crystal & symmetry & functional & result \\
\hline
RuBa₃NaO₆ & No. 167 & r2SCAN & elastic shear modulus 46 GPa; E 118 GPa \\
Zn₂Rh₄FeV & No. 123 & r2SCAN & zz component of the Rh electric-field-gradient tensor in its principal axis system 2.98 ×10²¹ V/m²; η of the EFG at Rh 0.97 \\